DFT results

C4H12AlF5N10 (Fdd2); r2SCAN+rVV10; electrons per atom (filled shells, Al 3p): 0.5; band centre from the valence band top (filled shells, Al 3p): -5.73 eV; electrons per atom (filled shells, C 2p): 1.9; band centre from the valence band top (filled shells, C 2p): -6.99 eV; electrons per atom (filled shells, N 2p): 3.6; band centre from the valence band top (filled shells, N 2p): -5.68 eV
Al1 In1 La3 (Cmcm, orthorhombic); r2SCAN meta-GGA; electrons per atom (filled shells, In 5p): 1.9; band centre from the Fermi level (filled shells, In 5p): -1.51 eV; electrons per atom (filled shells, Al 3p): 1.9; band centre from the Fermi level (filled shells, Al 3p): -1.42 eV
TiNbCu (P21/m); r2SCAN meta-GGA; electrons per atom (filled shells, Ti 3d): 2.9; band centre from the Fermi level (filled shells, Ti 3d): -1.47 eV; electrons per atom (filled shells, Nb 4d): 4.4; band centre from the Fermi level (filled shells, Nb 4d): -1.76 eV; electrons per atom (filled shells, Cu 3d): 9.6; band centre from the Fermi level (filled shells, Cu 3d): -3.39 eV
B4 Fr2 Ge1 O9 (C2, monoclinic); r2SCAN meta-GGA; electrons per atom (filled shells, Ge 4s): 0.6; band centre from the valence band top (filled shells, Ge 4s): -8.46 eV; electrons per atom (filled shells, Ge 4p): 1.0; band centre from the valence band top (filled shells, Ge 4p): -5.05 eV; electrons per atom (filled shells, B 2p): 1.1; band centre from the valence band top (filled shells, B 2p): -5.08 eV
Sr2CaIrO6 (I4/m); r2SCAN meta-GGA; electrons per atom (filled shells, Ir 5d): 6.0; band centre from the valence band top (filled shells, Ir 5d): -5.21 eV; electrons per atom (filled shells, O 2p): 5.1; band centre from the valence band top (filled shells, O 2p): -2.71 eV
In1 Ir1 La1 O6 (P$\bar{3}$1c, trigonal); r2SCAN meta-GGA; electrons per atom (filled shells, In 5p): 0.6; band centre from the valence band top (filled shells, In 5p): -3.72 eV; electrons per atom (filled shells, Ir 5d): 6.0; band centre from the valence band top (filled shells, Ir 5d): -4.90 eV; electrons per atom (filled shells, O 2p): 4.8; band centre from the valence band top (filled shells, O 2p): -2.75 eV
H6 Na1 Sr2 Tc1 (Fm$\bar{3}$m, cubic); r2SCAN meta-GGA; electrons per atom (filled shells, Tc 4d): 6.8; band centre from the valence band top (filled shells, Tc 4d): -0.82 eV; electrons per atom (filled shells, H 1s): 1.4; band centre from the valence band top (filled shells, H 1s): -3.90 eV
SrFe2Ge2 (C2/m); r2SCAN meta-GGA; electrons per atom (filled shells, Fe 3d): 6.7; band centre from the Fermi level (filled shells, Fe 3d): -2.86 eV; electrons per atom (filled shells, Ge 4s): 1.6; band centre from the Fermi level (filled shells, Ge 4s): -8.88 eV; electrons per atom (filled shells, Ge 4p): 3.5; band centre from the Fermi level (filled shells, Ge 4p): -2.82 eV
Ni1 Pd2 Zn3 (P4/mmm, tetragonal); r2SCAN meta-GGA; electrons per atom (filled shells, Ni 3d): 9.1; band centre from the Fermi level (filled shells, Ni 3d): -1.84 eV; electrons per atom (filled shells, Pd 4d): 9.6; band centre from the Fermi level (filled shells, Pd 4d): -3.35 eV; electrons per atom (filled shells, Zn 3d): 10; band centre from the Fermi level (filled shells, Zn 3d): -7.49 eV
Ca2Pd5Cu2Ge (P4/mbm); r2SCAN meta-GGA; electrons per atom (filled shells, Ge 4p): 2.9; band centre from the Fermi level (filled shells, Ge 4p): -3.13 eV
Ca1 Ge2 La1 Pt1 (C2/m, monoclinic); r2SCAN meta-GGA; electrons per atom (filled shells, Ge 4s): 1.4; band centre from the Fermi level (filled shells, Ge 4s): -8.44 eV; electrons per atom (filled shells, Ge 4p): 3.2; band centre from the Fermi level (filled shells, Ge 4p): -2.35 eV
C$_{15}$H$_{17}$NO$_2$S (P$\bar{1}$, triclinic); r2SCAN+rVV10; electrons per atom (filled shells, C 2p): 2.9; band centre from the valence band top (filled shells, C 2p): -4.48 eV; electrons per atom (filled shells, H 1s): 0.7; band centre from the valence band top (filled shells, H 1s): -5.29 eV; electrons per atom (filled shells, O 2p): 4.8; band centre from the valence band top (filled shells, O 2p): -3.75 eV
Al1 La1 O3 (I4/mcm, tetragonal); r2SCAN meta-GGA; electrons per atom (filled shells, O 2p): 5.0; band centre from the valence band top (filled shells, O 2p): -2.18 eV
Ta2Co21B6 (Fm-3m); r2SCAN meta-GGA; electrons per atom (filled shells, Ta 5d): 4.0; band centre from the Fermi level (filled shells, Ta 5d): -3.25 eV; electrons per atom (filled shells, Co 3d): 7.8; band centre from the Fermi level (filled shells, Co 3d): -2.57 eV; electrons per atom (filled shells, B 2p): 2.9; band centre from the Fermi level (filled shells, B 2p): -4.66 eV
C8H12NO5PS2 (P21/m); r2SCAN+rVV10; electrons per atom (filled shells, C 2p): 2.9; band centre from the valence band top (filled shells, C 2p): -4.49 eV; electrons per atom (filled shells, H 1s): 0.7; band centre from the valence band top (filled shells, H 1s): -5.44 eV; electrons per atom (filled shells, P 3p): 1.3; band centre from the valence band top (filled shells, P 3p): -5.55 eV
Ac1 Ce2 Na3 S6 (C2/m, monoclinic); r2SCAN+rVV10; electrons per atom (filled shells, S 3p): 4.8; band centre from the valence band top (filled shells, S 3p): -3.06 eV